According to DFT (PBE), Gd1 Ni1 (Cmcm) has a net moment of 0.00 μB/formula unit. According to r²SCAN+rVV10, K2 Ni3 S4 (Fddd) has a net moment of 0.00 μB/formula unit. At the r²SCAN+rVV10 level, Cr2SnSe5 (P-1) shows a net moment of 0.00 μB/formula unit. At the r2SCAN meta-GGA level, B2 Ir2 Nd1 Rh1 (Cmmm) (remark: 4f moments left out) shows a net moment of 0.00 μB/formula unit. At the vdW-DF3-opt2 level, Nb1 Te4 Zr1 (C2/m) shows a net moment of 0.00 μB/formula unit. According to r2SCAN meta-GGA, Cr2 F2 O1 Se2 Sr2 (I4/mmm) has a net moment of 0.00 μB/formula unit. At the r2SCAN meta-GGA level, AcIr2P2 (P4/nmm) shows a net moment of 0.00 μB/formula unit. At the DFT (PBE) level, Bi1 K2 Tl1 (P6_3/mmc) shows a net moment of 0.00 μB/formula unit.